DFT results

## AuInMoS<sub>4</sub> (P2<sub>1</sub>/c)
r2SCAN+rVV10 results
unit-cell volume: 1249 Å³
number of atoms in the cell: 56
volume per atom: 22.30 Å³

## ordered Ga<sub>0.2</sub>Sc<sub>0.8</sub>N (R-3m)
PBEsol results
unit-cell volume (hexagonal axes, 30 atoms): 325.0 Å³

## FrPbBi (Imm2)
PET-MAD-S 1.6 (machine-learned potential) results
remark: doubtful: it relaxed to a cell whose proportions differ from the given one's by over 8%
unit-cell volume (12 atoms): 532.2 Å³

## CoPd (R-3m)
r²SCAN results
unit-cell volume (hexagonal axes): 78.60 Å³
number of formula units Z: 3

## cesium triiodide (R-3m)
PBEsol results
unit-cell volume (hexagonal axes): 542.5 Å³
number of atoms in the cell: 12

## CuAu-I-type NiMn
SevenNet-l3i5 (machine-learned potential) results
remark: doubtful
unit-cell volume (2 atoms): 24.83 Å³

## Os<sub>2</sub>Al<sub>3</sub> (I4/mmm)
r²SCAN results
unit-cell volume: 136.6 Å³
number of formula units Z: 2

## AgLiIn<sub>2</sub>Te<sub>4</sub> (I-4)
PBEsol results
unit-cell volume (16 atoms): 522.6 Å³

## chalcostibite copper antimony disulfide
PBE0 results
unit-cell volume (Z = 4): 337.0 Å³
volume per atom: 21.06 Å³

## TiS2 (Pbcn)
HSE06 results
unit-cell volume: 227.9 Å³
number of atoms in the cell: 12

## Ca2TiMnO6 (Fm-3m)
SevenNet-0 (machine-learned potential) results
remark: not the ground state
unit-cell volume: 451.9 Å³
number of formula units Z: 4
volume per atom: 11.30 Å³

## HfFe6Ge4Si2 (P6/mmm)
r²SCAN results
unit-cell volume (13 atoms): 173.5 Å³

## Ba4Pt4In2SnPbGe8 (I4mm)
r²SCAN results
unit-cell volume: 948.6 Å³
number of formula units Z: 2

## Mg2AlB4 (Immm)
r²SCAN results
unit-cell volume (14 atoms): 145.5 Å³

## MgSiV<sub>2</sub>O<sub>8</sub> (Amm2)
PET-OMat-S (machine-learned potential) results
unit-cell volume (Z = 2): 274.2 Å³
volume per atom: 11.42 Å³

## Sr4Hf4O11 (Pmm2)
r²SCAN results
unit-cell volume (19 atoms): 273.8 Å³
volume per atom: 14.41 Å³

## theta-dinickel silicide (P6<sub>3</sub>/mmc)
SevenNet-0 (machine-learned potential) results
unit-cell volume (Z = 2): 65.63 Å³

## Ba5BeIr4O18 (P1)
r²SCAN results
unit-cell volume (28 atoms): 429.2 Å³

## LaZn4Ga2 (Cmmm)
PBEsol results
unit-cell volume: 245.5 Å³
number of atoms in the cell: 14

## LaIrPt<sub>2</sub>Si (P4mm)
r²SCAN results
unit-cell volume: 92.30 Å³
number of atoms in the cell: 5

## hexagonal close-packed molybdenum
PBEsol results
unit-cell volume: 31.16 Å³
number of atoms in the cell: 2
volume per atom: 15.58 Å³

## Ta<sub>6</sub>FeSn<sub>2</sub> (P-62m)
r²SCAN results
unit-cell volume (Z = 1): 161.4 Å³

## Sr2Pt4Sn3Sb (P-4m2)
r²SCAN results
unit-cell volume (Z = 1): 233.3 Å³

## RbC2O2 (C2/m)
LDA results
remark: doubtful: it relaxed to a cell whose proportions differ from the given one's by over 8%
unit-cell volume: 300.5 Å³
number of formula units Z: 4